{"formula": "SrTi2O5", "sg": "No. 63", "xc": "r2SCAN + spin-orbit coupling", "hole-band spin splitting [meV]": 0.00, "valence-band spin-splitting coefficient α [eV Å]": 0.00, "spin-splitting energy ΔE (CB) [meV]": 0.00, "CB spin-splitting coefficient α [eV Å]": 0.00}
{"formula": "huntite-type yttrium gallium borate", "xc": "r2SCAN + spin-orbit coupling", "hole-band spin splitting [meV]": 0.00, "spin-splitting energy ΔE (CB) [meV]": 0.00}
{"formula": "Rb2PtI4", "sg": "I4/mmm", "xc": "r2SCAN + spin-orbit coupling", "hole-band spin splitting [meV]": 0.00, "valence-band spin-splitting coefficient α [eV Å]": 0.00, "spin-splitting energy ΔE (CB) [meV]": 0.00, "CB spin-splitting coefficient α [eV Å]": 0.00}
{"formula": "C26H34N4O10", "sg": "P-1", "xc": "r2SCAN + spin-orbit coupling", "hole-band spin splitting [meV]": 0.00, "valence-band spin-splitting coefficient α [eV Å]": 0.00, "spin-splitting energy ΔE (CB) [meV]": 0.00, "CB spin-splitting coefficient α [eV Å]": 0.00}